Calculations on a RuAl (110)/ScN (001) stack with r²SCAN+rVV10 yield a vertical distance across the interface of 2.32 Å. With r²SCAN+rVV10, we obtain for a NbN (100) contact to ML BiOBr an out-of-plane spacing between the 2D layer and the electrode of 2.948 Å, a work function Φ of the contact of 3.176 eV and a vacuum level change (sheet-covered minus bare surface) of 0.942 eV. Calculations on Co(0001) on Ta-ended TaN(10−11) (tungsten carbide structure) with r²SCAN+rVV10 yield a vertical distance across the interface of 2.20 Å. With r²SCAN+rVV10, we obtain for a Ga (010)/polar orthorhombic hafnia-structured HfO2 (110) stack a vertical distance across the interface of 1.98 Å.